Computed values

Calculations on FeRh2Pd (space group P4/mmm) with r2SCAN meta-GGA yield a Bader partial charge averaged over Fe sites of 0.68 e, a Bader partial charge averaged over Rh sites of -0.30 e and a Bader partial charge averaged over Pd sites of -0.08 e. Calculations on C13H10O5 (space group P-1) with r²SCAN+rVV10 yield a Bader partial charge averaged over C sites of 0.34 e, a Bader partial charge averaged over H sites of 0.15 e and a Bader partial charge averaged over O sites of -1.18 e. With r2SCAN meta-GGA, we obtain for Ca3Ag2Si4O14 (space group C2/c) a Bader partial charge averaged over Ag sites of 1.28 e, a Bader partial charge averaged over Ca sites of 1.66 e, a Bader partial charge averaged over Si sites of 3.31 e and a Bader partial charge averaged over O sites of -1.48 e. With r²SCAN+rVV10, we obtain for C15H11NO2 (space group P-1) a Bader partial charge averaged over C sites of 0.19 e, a Bader partial charge averaged over H sites of 0.07 e, a Bader partial charge averaged over O sites of -1.20 e and a Bader partial charge averaged over N sites of -1.28 e.